Simulation summary

Task: estimate the DFT-r2SCAN result for Ce1 Li2 Pa1 Se4 (P2/m).
Answer: ΔHf -1.69 eV per atom

Q: What does DFT-r2SCAN give for C4 K1 La1 N8 Si1 (P21212)?
A: The ΔHf is -0.61 eV per atom.

When Ni3(AsO4)2 (phase not stated) is measured, the formation enthalpy is -1849.3 kJ/mol (298.15 K).
Q: What does r2SCAN+U give for Ni3(AsO4)2 (Cmce)?
A: The ΔHf is -1.42 eV per atom.

Task: estimate the DFT-PBEsol result for Zr3Co3Tl (Cmcm).
Answer: ΔHf -0.24 eV per atom

Task: estimate the DFT-r2SCAN result for bismuth copper selenium oxide (P4/nmm).
Answer: ΔHf -0.72 eV per atom

Task: estimate the DFT-PBEsol result for Al5 Te6 (C2/m).
Answer: ΔHf -0.31 eV per atom

Task: estimate the DFT-r2SCAN result for CaZn2Al5 (Immm).
Answer: ΔHf -0.16 eV per atom

Task: estimate the DFT-r2SCAN result for Mg5Ag4Bi (P4/mmm).
Answer: ΔHf -0.17 eV per atom

Q: What does DFT-r2SCAN give for Sr6Mo5O20(AsO4) (P-1)?
A: The ΔHf is -2.62 eV per atom.

Q: What does DFT-r2SCAN give for F7 Pm2 Rb1 (Cmmm)?
A: The ΔHf is -4.11 eV per atom.

Q: What does BEEF-vdW give for Bi1 In3 Pd2 (Fmm2)?
A: The ΔHf is -0.31 eV per atom.

Task: estimate the r2SCAN+rVV10 result for Cu1 I1 Te2 (P21/c).
Answer: ΔHf -0.14 eV per atom

Task: estimate the DFT-r2SCAN result for Li2Ni6IrH9 (P-31m).
Answer: ΔHf -0.11 eV per atom

Task: estimate the PET-OMat-S (machine-learned potential) result for Ag3 Ga2 In1 S5 Se1 (P1).
Answer: ΔHf -0.48 eV per atom

Q: What does DFT-r2SCAN give for Ga2 Mg4 Sr1 (Cmmm)?
A: The ΔHf is -0.27 eV per atom.

Task: estimate the DFT-r2SCAN result for Ag5 Ba2 Zn4 (C2/m).
Answer: ΔHf -0.16 eV per atom